rhombohedral AlNb3(AsO4)6 in R3 was studied in r2SCAN, where its electron Frohlich coupling equals 6.85, its hole Frohlich coupling equals 8.71 and its mean longitudinal polar phonon equals 78 meV.

monoclinic LaP7 in P21/c was studied in r2SCAN, where its electron Frohlich coupling equals 0.501, its electron polaron binding equals 11 meV and its mean longitudinal polar phonon equals 22 meV.

Within r2SCAN+rVV10 and r2SCAN, CdI2-type GeI2 in P-3m1 is found to have an electron Frohlich coupling of 1.75, an electron polaron binding of 31 meV, an electron polaron mass of 0.45 m_e, a hole Frohlich coupling of 3.75, a hole polaron binding of 69 meV and a mean longitudinal polar phonon of 18 meV.

Within r2SCAN, hexagonal Sm3WO6(BO3) in P63 is found to have an electron Frohlich coupling of 4.46, an electron polaron binding of 313 meV, an electron polaron mass of 10 m_e and a mean longitudinal polar phonon of 66 meV.

cubic perovskite BaSnO3 was studied in r2SCAN, where its electron Frohlich coupling equals 1.21, its electron polaron binding equals 72 meV, its electron polaron mass equals 0.24 m_e, its hole Frohlich coupling equals 3.55, its hole polaron binding equals 218 meV and its hole polaron mass equals 4.3 m_e.

cubic ScF3 was studied in r2SCAN, where its electron Frohlich coupling equals 7.17, its hole Frohlich coupling equals 10.7 and its mean longitudinal polar phonon equals 67 meV.

triclinic Hf7TiO16 in P-1 was studied in r2SCAN, where its electron Frohlich coupling equals 10.4, its hole Frohlich coupling equals 3.73, its hole polaron binding equals 308 meV and its mean longitudinal polar phonon equals 78 meV.

Within r2SCAN, soddyite (U2SiO8·2H2O) is found to have an electron Frohlich coupling of 12.7, a hole Frohlich coupling of 5.12, a hole polaron binding of 339 meV and a mean longitudinal polar phonon of 61 meV.